Simulation summary

compound & space group & method & result \\
\hline
C₇H₃Br₂NO₅ & P2₁/c & r²SCAN+rVV10 & field gradient Vzz (N) -1.88 ×10²¹ V/m²; field gradient's asymmetry (N) 0.59; quadrupole coupling size (N) 0.927 MHz; highest NQR line (N) 0.833 MHz \\
MnFe4 & I4/m & DFT (r2SCAN) & field gradient Vzz (Mn) 0.73 ×10²¹ V/m²; field gradient's asymmetry (Mn) 0.00; quadrupole coupling size (Mn) 5.84 MHz; highest NQR line (Mn) 1.75 MHz; field gradient Vzz (Fe) 1.77 ×10²¹ V/m²; field gradient's asymmetry (Fe) 0.43 \\
La₁₂ScAl₃ & P4/mmm & DFT (r2SCAN) & field gradient Vzz (Sc) -0.74 ×10²¹ V/m²; field gradient's asymmetry (Sc) 0.00; quadrupole coupling size (Sc) 3.95 MHz; highest NQR line (Sc) 0.847 MHz \\
NaCaVO₄ & Cmcm & DFT (r2SCAN) & field gradient Vzz (Na) -0.53 ×10²¹ V/m²; field gradient's asymmetry (Na) 0.47; quadrupole coupling size (Na) 1.34 MHz; highest NQR line (Na) 0.695 MHz; field gradient Vzz (Ca) -5.38 ×10²¹ V/m²; field gradient's asymmetry (Ca) 0.63 \\
Na2LiI3 & Immm & r²SCAN+rVV10 & field gradient Vzz (Na) 0.052 ×10²¹ V/m²; field gradient's asymmetry (Na) 0.19; quadrupole coupling size (Na) 0.132 MHz; highest NQR line (Na) 0.066 MHz; field gradient Vzz (Li) 0.018 ×10²¹ V/m²; field gradient's asymmetry (Li) 0.61 \\
BaMnCm₂S₅ & I4/mcm & DFT (r2SCAN) & field gradient Vzz (Ba) -3.38 ×10²¹ V/m²; field gradient's asymmetry (Ba) 0.00; quadrupole coupling size (Ba) 19.3 MHz; highest NQR line (Ba) 9.63 MHz; field gradient Vzz (Mn) -3.61 ×10²¹ V/m²; field gradient's asymmetry (Mn) 0.05 \\
MgPt₃Cu₂ & Cmmm & DFT (r2SCAN) & field gradient Vzz (Mg) -0.86 ×10²¹ V/m²; field gradient's asymmetry (Mg) 0.29; quadrupole coupling size (Mg) 4.15 MHz; highest NQR line (Mg) 1.22 MHz \\
BaAgIn₂Pb & I4mm & DFT (r2SCAN) & field gradient Vzz (In) -7.60 ×10²¹ V/m²; field gradient's asymmetry (In) 1; quadrupole coupling size (In) 142 MHz; highest NQR line (In) 21.6 MHz; field gradient Vzz (Pb) -4.91 ×10²¹ V/m²; field gradient's asymmetry (Pb) 0.00 \\
C₂H₁₀Cl₂N₂ & P2₁/c & r²SCAN+rVV10 & field gradient Vzz (Cl) 1.01 ×10²¹ V/m²; field gradient's asymmetry (Cl) 0.93; quadrupole coupling size (Cl) 2.00 MHz; highest NQR line (Cl) 1.14 MHz \\
CaFe₂P₂ & I4/mmm & DFT (r2SCAN) & field gradient Vzz (P) 1.54 ×10²¹ V/m²; field gradient's asymmetry (P) 0.82 \\
BaSrCdAs₂ & Cmc2₁ & r²SCAN+rVV10 & field gradient Vzz (Ba) 7.51 ×10²¹ V/m²; field gradient's asymmetry (Ba) 0.44; quadrupole coupling size (Ba) 42.9 MHz; highest NQR line (Ba) 22.1 MHz; field gradient Vzz (Sr) 2.96 ×10²¹ V/m²; field gradient's asymmetry (Sr) 0.21 \\
La2ZnCoO6 & R-3 & r²SCAN+U & field gradient Vzz (La) 7.60 ×10²¹ V/m²; field gradient's asymmetry (La) 0.00; quadrupole coupling size (La) 37.8 MHz; highest NQR line (La) 8.11 MHz; field gradient Vzz (Zn) 0.74 ×10²¹ V/m²; field gradient's asymmetry (Zn) 0.00 \\
Rb₅SbS₄Br₂ & Amm2 & r²SCAN+rVV10 & field gradient Vzz (Sb) 1.72 ×10²¹ V/m²; field gradient's asymmetry (Sb) 0.46; quadrupole coupling size (Sb) 22.6 MHz; highest NQR line (Sb) 6.52 MHz; field gradient Vzz (Br) -4.60 ×10²¹ V/m²; field gradient's asymmetry (Br) 0.09 \\
Ca₂MnPt₂ & Immm & DFT (r2SCAN) & field gradient Vzz (Ca) -2.60 ×10²¹ V/m²; field gradient's asymmetry (Ca) 0.78; quadrupole coupling size (Ca) 2.57 MHz; highest NQR line (Ca) 0.515 MHz; field gradient Vzz (Mn) 8.95 ×10²¹ V/m²; field gradient's asymmetry (Mn) 0.74 \\
BaMg₄Ag₂ & R-3m & DFT (r2SCAN) & field gradient Vzz (Ba) -7.65 ×10²¹ V/m²; field gradient's asymmetry (Ba) 0.00; quadrupole coupling size (Ba) 43.7 MHz; highest NQR line (Ba) 21.8 MHz; field gradient Vzz (Ag) 6.37 ×10²¹ V/m²; field gradient's asymmetry (Ag) 0.00 \\
Y2RuSi2 & C2/m & DFT (r2SCAN) & field gradient Vzz (Ru) -4.26 ×10²¹ V/m²; field gradient's asymmetry (Ru) 0.93; quadrupole coupling size (Ru) 47.4 MHz; highest NQR line (Ru) 12.7 MHz \\
Sr3UO6 & P21/c & DFT (r2SCAN) & field gradient Vzz (U) 15.2 ×10²¹ V/m²; field gradient's asymmetry (U) 0.62 \\
YRhGe & Cmcm & DFT (r2SCAN) & field gradient Vzz (Y) -1.05 ×10²¹ V/m²; field gradient's asymmetry (Y) 0.20; field gradient Vzz (Rh) -4.71 ×10²¹ V/m²; field gradient's asymmetry (Rh) 0.18; field gradient Vzz (Ge) 4.44 ×10²¹ V/m²; field gradient's asymmetry (Ge) 0.67 \\
Mg₅Rh₆Sb & Immm & DFT (r2SCAN) & field gradient Vzz (Sb) -2.16 ×10²¹ V/m²; field gradient's asymmetry (Sb) 0.27; quadrupole coupling size (Sb) 28.4 MHz; highest NQR line (Sb) 8.39 MHz \\
Y₃Ni & Pnma & DFT (r2SCAN) & field gradient Vzz (Ni) 7.02 ×10²¹ V/m²; field gradient's asymmetry (Ni) 0.55; quadrupole coupling size (Ni) 27.5 MHz; highest NQR line (Ni) 14.4 MHz \\
CaPdZnGe₂ & I-4m2 & DFT (r2SCAN) & field gradient Vzz (Ca) 0.36 ×10²¹ V/m²; field gradient's asymmetry (Ca) 0.00; quadrupole coupling size (Ca) 0.355 MHz; highest NQR line (Ca) 0.076 MHz; field gradient Vzz (Zn) -0.74 ×10²¹ V/m²; field gradient's asymmetry (Zn) 0.00 \\
LaAgGaAl₂ & Imm2 & DFT (r2SCAN) & field gradient Vzz (Ga) -0.73 ×10²¹ V/m²; field gradient's asymmetry (Ga) 0.26; quadrupole coupling size (Ga) 3.01 MHz; highest NQR line (Ga) 1.52 MHz \\
PuCu2Si2 & I4/mmm & DFT (r2SCAN) & field gradient Vzz (Cu) -1.68 ×10²¹ V/m²; field gradient's asymmetry (Cu) 0.06; quadrupole coupling size (Cu) 8.92 MHz; highest NQR line (Cu) 4.46 MHz; field gradient Vzz (Si) 1.68 ×10²¹ V/m²; field gradient's asymmetry (Si) 0.04 \\
Na₃AlAs₂ & Ibam & DFT (r2SCAN) & field gradient Vzz (Al) -0.23 ×10²¹ V/m²; field gradient's asymmetry (Al) 0.98; quadrupole coupling size (Al) 0.830 MHz; highest NQR line (Al) 0.220 MHz; field gradient Vzz (As) -8.07 ×10²¹ V/m²; field gradient's asymmetry (As) 0.18 \\